DFT results

Crystal, Space group, System, Theory, Electronic heat capacity coefficient γ [mJ/(mol K²)]
CaNi₄Sb₂, "P4₂/mnm, #136", "(100)-oriented surface, 7.5 Å film", PBEsol+DMFT, 25.011
Hf₃NbCN₂, "Imm2, #44", -, PBEsol+DMFT, 6.951
TiWAl₁₀, "P312, #149", -, PBEsol+DMFT, 16.10
TiV₃S₂Se₄Te₂, "P3m1, #156", -, PBEsol+DMFT, 48.28